Calculated properties

When an ultrathin sheet of Ta2WMoO11 (R3m) (thickness of 2 layers) is calculated with TPSS (remark: doubtful), the hole mass (harmonic mean over directions) is 1.590 m_e. When WRh5 (010) (Amm2) (film thickness 6.8 Å) is calculated with DFT (r2SCAN), the density of states within about 0.2 eV of the Fermi level is 1.277 states/eV per atom. When amorphous tungsten-tantalum-boron-nitrogen (53 at.% W, 5 at.% Ta, 37 at.% B and 5 at.% N) is calculated with DFT (r2SCAN) (remark: a learned potential made the glass; this method failed its lab check), the total thermal conductivity (100 K) is 1.82 W/(m K), the total thermal conductivity (150 K) is 2.56 W/(m K), the total thermal conductivity (200 K) is 3.27 W/(m K), the total thermal conductivity (250 K) is 3.96 W/(m K), the total thermal conductivity (400 K) is 6.05 W/(m K) and the total thermal conductivity (500 K) is 7.47 W/(m K). We ran r²SCAN + spin-orbit coupling on n-type conduction in LaY3Sc4O12 (Pm) and found that its highest power factor over relaxation time (300 K) is 10 ×10¹⁰ W/(m K² s), its highest power factor over relaxation time (600 K) is 18 ×10¹⁰ W/(m K² s) and its highest power factor over relaxation time (900 K) is 21 ×10¹⁰ W/(m K² s). We ran hybrid DFT (HSE06) on Cl at the S position in NaLuS2 (R-3m) (remark: further charges may be stable) and found that its transition level above valence band (+1/0) is 3.23 eV and its transition level below conduction band (+1/0) is 0.05 eV. When TeAsCl (P6_3mc) is calculated with GAM, the mean electronic relative permittivity is 10.48 and the long-wavelength refractive index (mean over directions) is 3.237. We ran DFT (r2SCAN) on the (0001) surface of Rb2Mg3H8 (R-3m) and found that its surface energy is 0.2 J/m². We ran DFT (r2SCAN) on a neutral O vacancy defect in PdZrO4 (Cmmm) (O-rich chemical potentials) and found that its formation energy is 2.1 eV. We ran DFT (r2SCAN) on AuSn2 (I4/mcm) and found that its interband ε2 (3 eV) is 11 and its interband ε2 (5 eV) is 3.3. When LaSeS (P2_1/c) is calculated with DFT (r2SCAN), the formation energy is -2.1 eV per atom. We ran hybrid DFT (HSE06) on KCuTiSe2S (P2_1/m) and found that its calculated least direct gap is 0.70 eV, its calculated band gap with spin-orbit coupling is 0.59 eV and its calculated least direct gap with spin-orbit coupling is 0.69 eV. We ran r²SCAN+U on NiPtF6 (P-31c) and found that its electron mass (in the ab plane) is 5.5 m_e and its electron mass (along c) is 2.1 m_e. We ran r²SCAN+rVV10 on SrMnBi2 (I4/mmm) and found that its field gradient Vzz (Sr) is 0.04 ×10²¹ V/m², its field gradient Vzz (Mn) is 1.13 ×10²¹ V/m², its field gradient's asymmetry (Mn) is 0.00, its quadrupole coupling size (Mn) is 9.02 MHz and its highest NQR line (Mn) is 2.71 MHz. When holes in Ba2Ca2Sb2O (I4/mmm) is calculated with r²SCAN + spin-orbit coupling (remark: The undoped crystal's own electrons and holes change the coefficient by 10 μV/K or more up to 10¹⁸ per cm³ at 600 K and up to 10¹⁹ at 900 K, and the second set's often at heavier doping and lower temperature too. Those values hang on the gap, and on giving electrons and holes the same relaxation time. r2SCAN usually makes a gap too narrow. HSE06 gives these bands a gap of 0.72 eV), the Seebeck coefficient at 600 K (doping 1e+18 per cm³) is 445 μV/K, the Seebeck coefficient at 600 K (doping 1e+19 per cm³) is 267 μV/K, the Seebeck coefficient at 600 K (doping 1e+20 per cm³) is 104 μV/K and the Seebeck coefficient at 600 K (doping 1e+21 per cm³) is 47 μV/K. When GaSiCN (P3m1) (with the lattice vectors of AlSiCN) is calculated with M06-HF, the calculated band gap is 9.5 eV. When Sc5ZrN4 (C2/m) is calculated with DFT (r2SCAN), the unscreened plasma energy of free electrons is 2.71 eV, the least unscreened plasma energy over polarisations is 1.82 eV, the lowest plasmon is 13.33 eV, the plasmonic quality −ε1/ε2 at 633 nm is 0.15, the sunlight absorbed by an opaque piece is 50 % and the daylight through a 10 nm film is 45 %. We ran DFT (r2SCAN) on Ti13Nb3 (Amm2) and found that its net magnetic moment is 0.1 μB per atom. When Ta8Ru (110) (I4/mmm) is calculated with r²SCAN+rVV10, the surface energy is 2.9 J/m². We ran DFT (r2SCAN) on HfMoMn4 (F-43m) and found that its colour CIELAB (L*) is 79, its colour CIELAB (a*) is 0.00, its colour CIELAB (b*) is 0.00 and its colour CIELAB (C*) is 0.00. We ran DFT (r2SCAN) on Fe4Ni (0001) (R-3m) and found that its surface energy is 2.5 J/m². When Nb4AuAl (Cmmm) is calculated with DFT (r2SCAN), the colour CIELAB (L*) is 79, the colour CIELAB (a*) is 4, the colour CIELAB (b*) is 3 and the colour CIELAB (C*) is 5. We ran DFT (r2SCAN) on MgV2Ir3 (P4/mmm) and found that its interband ε2 (3 eV) is 24 and its interband ε2 (5 eV) is 10. When Mg5Ag4Au (P4/mmm) is calculated with DFT (r2SCAN), the states at the Fermi level is 0.26 per eV per atom. We ran DFT (r2SCAN) on NaBrF4 (I4/mcm) and found that its gap slope with pressure is 6.6 meV/GPa, its calculated gap slope with log volume is -0.22 eV, its calculated least direct gap slope with log volume is -0.22 eV and its hydrostatic bulk modulus is 33.7 GPa.